Computed values

We ran DFT-r2SCAN on orthorhombic ScGa2 [#74] and found that its cell volume V is 212.4 Å³ and its number of atoms in the cell is 12.
When monoclinic Y2In2Se5S [#8] is calculated with DFT (LDA), the cell volume V is 531.6 Å³ and the number of formula units Z is 2.
When trigonal WMo2Se2Te4 [#156] is calculated with optB88-vdW, the cell volume V (9 atoms) is 232.6 Å³.
When NiCuP2 [P-3m1] is calculated with mBEEF, the cell volume V is 52.47 Å³ and the number of formula units Z is 1.